Calculated properties

formula; symmetry; theory; remark; ratio of the largest to the smallest principal lattice thermal conductivity at 300 K calculated with the HSE06 hybrid functional; κ_L along the lowest-κ_L direction (HSE06, 300 K) [W/(m K)]; direction-averaged lattice thermal conductivity κ_lat at 300 K from the HSE06 phonon BTE [W/(m K)]
KNaEuNbO₅; #129; Boltzmann equation in the hybrid HSE06; without scattering by spins; 1.5; 2.17; 2.94